Simulation summary

glassy Cu0.75La0.25; DFT-r2SCAN (remark: a learned potential made the glass); harmonic phonon specific heat at 100 K 0.232 kJ/(kg K); harmonic phonon specific heat at 150 K 0.266 kJ/(kg K); harmonic phonon specific heat at 200 K 0.281 kJ/(kg K); harmonic phonon specific heat at 250 K 0.289 kJ/(kg K); harmonic phonon specific heat at 300 K 0.293 kJ/(kg K); harmonic phonon specific heat at 400 K 0.297 kJ/(kg K)
(Na2O)0.5(B2O3)0.5 glass; r2SCAN+rVV10 (remark: a learned potential made the glass); harmonic phonon specific heat at 100 K 0.480 kJ/(kg K); harmonic phonon specific heat at 150 K 0.663 kJ/(kg K); harmonic phonon specific heat at 200 K 0.797 kJ/(kg K); harmonic phonon specific heat at 250 K 0.902 kJ/(kg K); harmonic phonon specific heat at 300 K 0.988 kJ/(kg K); harmonic phonon specific heat at 400 K 1.12 kJ/(kg K)
Hf0.91Zr0.09O0.88N0.75 glass; r2SCAN+rVV10 (remark: a learned potential made the glass); harmonic phonon specific heat at 100 K 0.111 kJ/(kg K); harmonic phonon specific heat at 150 K 0.161 kJ/(kg K); harmonic phonon specific heat at 200 K 0.201 kJ/(kg K); harmonic phonon specific heat at 250 K 0.231 kJ/(kg K); harmonic phonon specific heat at 300 K 0.254 kJ/(kg K); harmonic phonon specific heat at 400 K 0.283 kJ/(kg K)
amorphous As8Te60S32; r2SCAN+rVV10 (remark: a learned potential made the glass); harmonic phonon specific heat at 500 K 0.264 kJ/(kg K); harmonic phonon specific heat at 600 K 0.265 kJ/(kg K)
SiO2-Y2O3-Al2O3 glass (21.3 mol% Y2O3 and 12 mol% Al2O3, balance SiO2); r2SCAN+rVV10 (remark: a learned potential made the glass); harmonic phonon specific heat at 100 K 0.226 kJ/(kg K); harmonic phonon specific heat at 150 K 0.351 kJ/(kg K); harmonic phonon specific heat at 200 K 0.453 kJ/(kg K); harmonic phonon specific heat at 250 K 0.534 kJ/(kg K); harmonic phonon specific heat at 300 K 0.599 kJ/(kg K); harmonic phonon specific heat at 400 K 0.693 kJ/(kg K)
amorphous Ta53Ti28Nb11Si8 oxide; r2SCAN+rVV10 (remark: a learned potential made the glass); harmonic phonon specific heat at 500 K 0.452 kJ/(kg K); harmonic phonon specific heat at 600 K 0.470 kJ/(kg K)
amorphous Ge50Sb5Se27Te18; r2SCAN+rVV10 (remark: a learned potential made the glass); harmonic phonon specific heat at 100 K 0.209 kJ/(kg K); harmonic phonon specific heat at 150 K 0.245 kJ/(kg K); harmonic phonon specific heat at 200 K 0.262 kJ/(kg K); harmonic phonon specific heat at 250 K 0.271 kJ/(kg K); harmonic phonon specific heat at 300 K 0.276 kJ/(kg K); harmonic phonon specific heat at 400 K 0.281 kJ/(kg K)
amorphous In35Zn25Ge21Sn19 oxide; r2SCAN+rVV10 (remark: a learned potential made the glass); harmonic phonon specific heat at 500 K 0.481 kJ/(kg K); harmonic phonon specific heat at 600 K 0.496 kJ/(kg K)
Si0.65N0.35 glass (ρ = 2.270 g/cm³); r2SCAN+rVV10 (remark: a learned potential made the glass); harmonic phonon specific heat at 100 K 0.234 kJ/(kg K); harmonic phonon specific heat at 150 K 0.400 kJ/(kg K); harmonic phonon specific heat at 200 K 0.537 kJ/(kg K); harmonic phonon specific heat at 250 K 0.645 kJ/(kg K); harmonic phonon specific heat at 300 K 0.728 kJ/(kg K); harmonic phonon specific heat at 400 K 0.842 kJ/(kg K)
amorphous Sn65In28Ga7 oxide; r2SCAN+rVV10 (remark: a learned potential made the glass); harmonic phonon specific heat at 100 K 0.159 kJ/(kg K); harmonic phonon specific heat at 150 K 0.236 kJ/(kg K); harmonic phonon specific heat at 200 K 0.296 kJ/(kg K); harmonic phonon specific heat at 250 K 0.341 kJ/(kg K); harmonic phonon specific heat at 300 K 0.374 kJ/(kg K); harmonic phonon specific heat at 400 K 0.416 kJ/(kg K)
amorphous Zn77Ge13W10 oxide; r2SCAN+rVV10 (remark: a learned potential made the glass); harmonic phonon specific heat at 100 K 0.217 kJ/(kg K); harmonic phonon specific heat at 150 K 0.304 kJ/(kg K); harmonic phonon specific heat at 200 K 0.369 kJ/(kg K); harmonic phonon specific heat at 250 K 0.417 kJ/(kg K); harmonic phonon specific heat at 300 K 0.453 kJ/(kg K); harmonic phonon specific heat at 400 K 0.499 kJ/(kg K)
Te75Se15Sb10 glass; r2SCAN+rVV10 (remark: a learned potential made the glass); harmonic phonon specific heat at 500 K 0.207 kJ/(kg K); harmonic phonon specific heat at 600 K 0.207 kJ/(kg K)
Se39S31Ge23As7 glass; r2SCAN+rVV10 (remark: a learned potential made the glass); harmonic phonon specific heat at 100 K 0.238 kJ/(kg K); harmonic phonon specific heat at 150 K 0.297 kJ/(kg K); harmonic phonon specific heat at 200 K 0.332 kJ/(kg K); harmonic phonon specific heat at 250 K 0.352 kJ/(kg K); harmonic phonon specific heat at 300 K 0.365 kJ/(kg K); harmonic phonon specific heat at 400 K 0.378 kJ/(kg K)
Te45Ge28S17Se10 glass; r2SCAN+rVV10 (remark: a learned potential made the glass); harmonic phonon specific heat at 500 K 0.268 kJ/(kg K); harmonic phonon specific heat at 600 K 0.270 kJ/(kg K)
Si0.58N0.42 glass (ρ = 2.717 g/cm³); r2SCAN+rVV10 (remark: a learned potential made the glass); harmonic phonon specific heat at 100 K 0.200 kJ/(kg K); harmonic phonon specific heat at 150 K 0.361 kJ/(kg K); harmonic phonon specific heat at 200 K 0.502 kJ/(kg K); harmonic phonon specific heat at 250 K 0.617 kJ/(kg K); harmonic phonon specific heat at 300 K 0.709 kJ/(kg K); harmonic phonon specific heat at 400 K 0.840 kJ/(kg K)
amorphous Ge15Te85; r2SCAN+rVV10 (remark: a learned potential made the glass); harmonic phonon specific heat at 500 K 0.207 kJ/(kg K); harmonic phonon specific heat at 600 K 0.208 kJ/(kg K)
SiO2-Y2O3-CaO glass (22 mol% Y2O3 and 11 mol% CaO, balance SiO2); r2SCAN+rVV10 (remark: a learned potential made the glass); harmonic phonon specific heat at 100 K 0.232 kJ/(kg K); harmonic phonon specific heat at 150 K 0.353 kJ/(kg K); harmonic phonon specific heat at 200 K 0.448 kJ/(kg K); harmonic phonon specific heat at 250 K 0.523 kJ/(kg K); harmonic phonon specific heat at 300 K 0.583 kJ/(kg K); harmonic phonon specific heat at 400 K 0.668 kJ/(kg K)
Li2O-doped SiO2 glass (5.3 mol% Li2O); r2SCAN+rVV10 (remark: a learned potential made the glass); harmonic phonon specific heat at 500 K 1.00 kJ/(kg K); harmonic phonon specific heat at 600 K 1.07 kJ/(kg K)
amorphous B60N30C10 at 2.279 g/cm³; r2SCAN+rVV10 (remark: a learned potential made the glass); harmonic phonon specific heat at 100 K 0.172 kJ/(kg K); harmonic phonon specific heat at 150 K 0.359 kJ/(kg K); harmonic phonon specific heat at 200 K 0.561 kJ/(kg K); harmonic phonon specific heat at 250 K 0.757 kJ/(kg K); harmonic phonon specific heat at 300 K 0.935 kJ/(kg K); harmonic phonon specific heat at 400 K 1.23 kJ/(kg K)
TiO2-Al2O3 glass (30.7 mol% Al2O3, balance TiO2); r2SCAN+rVV10 (remark: a learned potential made the glass); harmonic phonon specific heat at 500 K 0.891 kJ/(kg K); harmonic phonon specific heat at 600 K 0.932 kJ/(kg K)
glassy Ti43Zr30Si27; DFT-r2SCAN (remark: a learned potential made the glass); harmonic phonon specific heat at 500 K 0.434 kJ/(kg K); harmonic phonon specific heat at 600 K 0.438 kJ/(kg K)
amorphous Zr79La21 oxynitride with 11% N; r2SCAN+rVV10 (remark: a learned potential made the glass); harmonic phonon specific heat at 100 K 0.174 kJ/(kg K); harmonic phonon specific heat at 150 K 0.265 kJ/(kg K); harmonic phonon specific heat at 200 K 0.334 kJ/(kg K); harmonic phonon specific heat at 250 K 0.384 kJ/(kg K); harmonic phonon specific heat at 300 K 0.419 kJ/(kg K); harmonic phonon specific heat at 400 K 0.463 kJ/(kg K)
Se56Sb39Ge5 glass; r2SCAN+rVV10 (remark: a learned potential made the glass); harmonic phonon specific heat at 100 K 0.199 kJ/(kg K); harmonic phonon specific heat at 150 K 0.228 kJ/(kg K); harmonic phonon specific heat at 200 K 0.242 kJ/(kg K); harmonic phonon specific heat at 250 K 0.248 kJ/(kg K); harmonic phonon specific heat at 300 K 0.252 kJ/(kg K); harmonic phonon specific heat at 400 K 0.256 kJ/(kg K)
ZrO2-TiO2-HfO2-Y2O3 glass (29.2 mol% TiO2, 23.8 mol% HfO2 and 8.1 mol% Y2O3, balance ZrO2); r2SCAN+rVV10 (remark: a learned potential made the glass); harmonic phonon specific heat at 100 K 0.166 kJ/(kg K); harmonic phonon specific heat at 150 K 0.259 kJ/(kg K); harmonic phonon specific heat at 200 K 0.333 kJ/(kg K); harmonic phonon specific heat at 250 K 0.386 kJ/(kg K); harmonic phonon specific heat at 300 K 0.426 kJ/(kg K); harmonic phonon specific heat at 400 K 0.475 kJ/(kg K)